DFT results

## gallium vanadate (GaVO4) [Pnc2]
r²SCAN results
remark: signs depend on the cell's orientation
lattice-mediated part of the Pockels coefficient r42: 9.95 pm/V
lattice-mediated part of the Pockels coefficient r33: 5.50 pm/V
lattice-mediated part of the Pockels coefficient r51: 4.17 pm/V
lattice-mediated part of the Pockels coefficient r23: 3.47 pm/V
lattice-mediated part of the Pockels coefficient r13: 2.54 pm/V

## samarium phosphate (SmPO4) [P6_422]
r²SCAN results
remark: signs depend on the cell's orientation
lattice-mediated part of the Pockels coefficient r41: -0.07 pm/V

## Ag2MgSiTe4 [I-42m]
r²SCAN and r²SCAN+rVV10 results
remark: signs depend on the cell's orientation
lattice-mediated part of the Pockels coefficient r63: -0.09 pm/V
lattice-mediated part of the Pockels coefficient r41: 0.01 pm/V

## SrCuPS4 [I-4]
r²SCAN and r²SCAN+rVV10 results
remark: signs depend on the cell's orientation
lattice-mediated part of the Pockels coefficient r51: 2.95 pm/V
lattice-mediated part of the Pockels coefficient r13: 1.83 pm/V
lattice-mediated part of the Pockels coefficient r41: 3.95 pm/V
lattice-mediated part of the Pockels coefficient r63: 0.59 pm/V

## KSi2BO6 [P212121]
r²SCAN results
remark: signs depend on the cell's orientation
lattice-mediated part of the Pockels coefficient r52: 0.17 pm/V
lattice-mediated part of the Pockels coefficient r41: 0.14 pm/V
lattice-mediated part of the Pockels coefficient r63: 0.01 pm/V